{"compound": "silver fluoroborate", "space_group": "Cmcm", "method": "PET-MAD-S 1.6 (machine-learned potential)", "volume of the unit cell (Z = 4) [Å³]": 320.4}
{"compound": "chromium disulfide", "space_group": "R3m", "method": "LDA", "unit cell volume (hexagonal axes) [Å³]": 135.3, "number of formula units Z": 3, "volume per atom [Å³]": 15.03}
{"compound": "xenotime YPO4", "space_group": "I41/amd", "method": "BLYP", "cell volume [Å³]": 301.7, "number of atoms in the cell": 24}
{"compound": "intermetallic LiMoOsIr", "space_group": "F-43m", "method": "r2SCAN+rVV10", "volume of the conventional unit cell [Å³]": 217.6, "number of atoms in the cell": 16}
{"compound": "gallium indium oxide GaInO3", "space_group": "R3", "method": "SevenNet-l3i5 (machine-learned potential)", "volume of the unit cell (hexagonal axes) [Å³]": 361.5, "number of formula units Z": 6}
{"compound": "intermetallic Sc2Cu3", "space_group": "I4/mmm", "method": "MACE-MPA-0 (machine-learned potential)", "cell volume V (Z = 2) [Å³]": 160.8}
{"compound": "Ba3O(O2)2", "space_group": "I4/mmm", "method": "r²SCAN", "unit-cell volume (16 atoms) [Å³]": 289.9, "volume per atom [Å³]": 18.12}
{"compound": "Cd5S2SeTe2", "space_group": "R3m", "method": "Stillinger-Weber (force field)", "conventional cell volume (hexagonal axes) [Å³]": 864.8, "number of formula units Z": 3, "volume per atom [Å³]": 28.83}
{"compound": "intermetallic Zn4LaCd", "space_group": "P4/mmm", "method": "r²SCAN", "conventional cell volume [Å³]": 114.9, "number of atoms in the cell": 6}
{"compound": "GaZnAlO4", "space_group": "R3m", "method": "GGA-PBEsol", "unit-cell volume (hexagonal axes) [Å³]": 217.2, "number of atoms in the cell": 21}
{"compound": "beta-Ti3Au", "space_group": "Pm-3n", "method": "LDA", "cell volume (8 atoms) [Å³]": 124.6}
{"compound": "Sc4RhAu2Ag", "space_group": "R-3m", "method": "r²SCAN", "unit cell volume (hexagonal axes, Z = 3) [Å³]": 450.8, "volume per atom [Å³]": 18.78}
{"compound": "beta-zinc pyrovanadate", "space_group": "C2/m", "method": "r²SCAN", "volume of the unit cell (Z = 2) [Å³]": 266.4, "volume per atom [Å³]": 12.11}
{"compound": "intermetallic IrCuZn6", "space_group": "Pmm2", "method": "MACE-MPA-0 (machine-learned potential)", "unit cell volume [Å³]": 111.6, "number of atoms in the cell": 8}
{"compound": "zinc tin tantalum oxide Zn5Sn4Ta2O18", "space_group": "R-3", "method": "r2SCANh", "cell volume (hexagonal axes) [Å³]": 985.7, "number of atoms in the cell": 87, "volume per atom [Å³]": 11.33}
{"compound": "magnesium scandium sulfide MgScS2", "space_group": "R-3m", "method": "PET-OMAD-S (machine-learned potential)", "cell volume V (hexagonal axes) [Å³]": 207.1, "number of atoms in the cell": 12}